Compound & Space group & Functional & Result \\
\hline
Ag7Ga3 & C2/m & DFT (r2SCAN) & stiffness matrix element C44 37.1 GPa; stiffness matrix element C55 12.3 GPa; stiffness matrix element C66 35.0 GPa; stiffness matrix element C15 11.4 GPa; stiffness matrix element C25 3.3 GPa; stiffness matrix element C35 -13.1 GPa \\
Cu2CoB2O6 & P21/c, #14 & r²SCAN+U & stiffness matrix element C44 88.0 GPa; stiffness matrix element C55 50.8 GPa; stiffness matrix element C66 31.7 GPa; stiffness matrix element C15 22.5 GPa; stiffness matrix element C25 25.0 GPa; stiffness matrix element C35 66.1 GPa \\
SrAg2Ga2 & I4/mmm & DFT (r2SCAN) & stiffness matrix element C11 107 GPa; stiffness matrix element C12 19.7 GPa; stiffness matrix element C13 57.0 GPa; stiffness matrix element C33 79.3 GPa; stiffness matrix element C44 23.4 GPa; stiffness matrix element C66 13.8 GPa \\
Zr2AlSn & P21/m & DFT (r2SCAN) & stiffness matrix element C44 110 GPa; stiffness matrix element C55 44.8 GPa; stiffness matrix element C66 48.1 GPa; stiffness matrix element C15 -21.2 GPa; stiffness matrix element C25 12.8 GPa; stiffness matrix element C35 -12.6 GPa \\
KHS2O7 & P21/c, #14 & DFT (r2SCAN) & stiffness matrix element C46 0.8 GPa \\
PbPtTeO6 & P-31c & DFT (r2SCAN) & stiffness matrix element C11 228 GPa; stiffness matrix element C12 121 GPa; stiffness matrix element C13 69.7 GPa; stiffness matrix element C33 113 GPa; stiffness matrix element C44 42.1 GPa; stiffness matrix element C15 11.9 GPa \\
double perovskite Sr2GdSbO6 & - & DFT (r2SCAN) & stiffness matrix element C46 6.5 GPa \\
Ni6AgAl & P4/mmm & DFT (r2SCAN) & stiffness matrix element C11 243 GPa; stiffness matrix element C12 163 GPa; stiffness matrix element C13 158 GPa; stiffness matrix element C33 247 GPa; stiffness matrix element C44 111 GPa; stiffness matrix element C66 125 GPa \\
CaScPd2As2 & P63/mmc, #194 & DFT (r2SCAN) & stiffness matrix element C11 173 GPa; stiffness matrix element C12 103 GPa; stiffness matrix element C13 49.8 GPa; stiffness matrix element C33 102 GPa; stiffness matrix element C44 29.6 GPa \\
K2Co(SO4)2·6H2O & P21/c, #14 & r²SCAN+U & stiffness matrix element C46 -0.2 GPa \\
ordered La3BiTe1.5Se0.5 & C2/m, #12 & r²SCAN+rVV10 & stiffness matrix element C11 137 GPa; stiffness matrix element C12 17.6 GPa; stiffness matrix element C13 22.3 GPa; stiffness matrix element C22 100 GPa; stiffness matrix element C23 61.3 GPa; stiffness matrix element C33 93.2 GPa \\
Y2GeO5 & P21/c, #14 & DFT (r2SCAN) & stiffness matrix element C46 -1.9 GPa \\
Mn2Co4Ga2C & I4/mmm, #139 & DFT (r2SCAN) & stiffness matrix element C11 298 GPa; stiffness matrix element C12 147 GPa; stiffness matrix element C13 150 GPa; stiffness matrix element C33 310 GPa; stiffness matrix element C44 106 GPa; stiffness matrix element C66 136 GPa \\
BiFeOTe2 & P1 & DFT (r2SCAN) & stiffness matrix element C44 22.4 GPa; stiffness matrix element C55 16.3 GPa; stiffness matrix element C66 17.0 GPa; stiffness matrix element C14 -4.7 GPa; stiffness matrix element C15 -0.1 GPa; stiffness matrix element C16 -16.0 GPa \\
Ag2SbBS4 & Pmn21 & DFT (r2SCAN) & stiffness matrix element C44 6.0 GPa; stiffness matrix element C55 21.8 GPa; stiffness matrix element C66 14.4 GPa \\
ordered Mg2In2.5Ga0.5 & P-1, #2 & DFT (r2SCAN) & stiffness matrix element C24 0.3 GPa; stiffness matrix element C25 -1.5 GPa; stiffness matrix element C26 -0.3 GPa; stiffness matrix element C34 0.1 GPa; stiffness matrix element C35 3.7 GPa; stiffness matrix element C36 -0.9 GPa \\
HfCo4Ir & F-43m, #216 & DFT (r2SCAN) & stiffness matrix element C11 330 GPa; stiffness matrix element C12 166 GPa; stiffness matrix element C44 85.7 GPa \\
SnB2S4 & P21/c, #14 & DFT (r2SCAN) & stiffness matrix element C46 -13.5 GPa \\
GaAl14Si & Amm2, #38 & DFT (r2SCAN) & stiffness matrix element C44 30.2 GPa; stiffness matrix element C55 26.0 GPa; stiffness matrix element C66 26.1 GPa \\
α-SrAl2O4 & - & DFT (r2SCAN) & stiffness matrix element C11 168 GPa; stiffness matrix element C12 73.3 GPa; stiffness matrix element C13 56.5 GPa; stiffness matrix element C22 146 GPa; stiffness matrix element C23 41.5 GPa; stiffness matrix element C33 135 GPa \\
YGa3Si & C2/m & DFT (r2SCAN) & stiffness matrix element C46 2.9 GPa \\
SmAm4Se5 & R-3m, #166 & r²SCAN+rVV10 & stiffness matrix element C11 111 GPa; stiffness matrix element C12 28.3 GPa; stiffness matrix element C13 45.6 GPa; stiffness matrix element C33 90.6 GPa; stiffness matrix element C44 60.1 GPa; stiffness matrix element C14 26.5 GPa \\
Fe5Ge & P-3m1 & DFT (r2SCAN) & stiffness matrix element C11 273 GPa; stiffness matrix element C12 124 GPa; stiffness matrix element C13 82.2 GPa; stiffness matrix element C33 362 GPa; stiffness matrix element C44 42.7 GPa; stiffness matrix element C14 -48.0 GPa \\
Pt8In2Bi & P4/mmm, #123 & DFT (r2SCAN) & stiffness matrix element C11 240 GPa; stiffness matrix element C12 161 GPa; stiffness matrix element C13 159 GPa; stiffness matrix element C33 246 GPa; stiffness matrix element C44 67.3 GPa; stiffness matrix element C66 85.7 GPa \\